Simulation summary

Task: estimate the HSE06 hybrid DFT result for tetragonal La2CoO4 in I4/mmm, No. 139.
Answer: largest absolute integrated magnetization in any Co atomic sphere 2.48 μ_B
Experiment gives La2CoO4 (phase not stated) an ordered moment of 2.9 μB (single crystal, for Co, same in both magnetic phases, not corrected for zero-point reduction, neutron diffraction).

Task: estimate the HSE06 hybrid DFT result for Cs2AgF8 in C2/m.
Answer: largest absolute integrated magnetization in any F atomic sphere 0.49 μ_B

Q: What does HSE06 hybrid DFT give for SrMnO2Br in Cmcm, No. 63?
A: The largest absolute integrated magnetization in any Mn atomic sphere is 3.22 μ_B.

Q: What does HSE06 hybrid DFT give for CuZn(OH)3Cl in P21/m, No. 11?
A: The largest absolute integrated magnetization in any Cu atomic sphere is 0.76 μ_B.